Crystal	Symmetry	Case	Functional	Result
Mg2ZnIn2GaAs3Se3	Pmm2	-	DFT-r2SCAN	bulk modulus 57 GPa
KCdGeAs2(100) surface	P-1	-	DFT-r2SCAN	surface ionization energy 2.70 eV
caesium tetrafluoroaluminate	I4/mcm	-	DFT-r2SCAN	electrons per atom (filled shells, Cs 5p) 5.9; band centre from the valence band top (filled shells, Cs 5p) -4.15 eV; electrons per atom (filled shells, Al 3p) 0.5; band centre from the valence band top (filled shells, Al 3p) -3.61 eV; electrons per atom (filled shells, F 2p) 5.7; band centre from the valence band top (filled shells, F 2p) -1.74 eV
Mg2MnNbO6	P1	temperature: 300 K	r²SCAN+U	frequency below which heat is carried (50%) 80 cm-1; frequency below which heat is carried (90%) 206 cm-1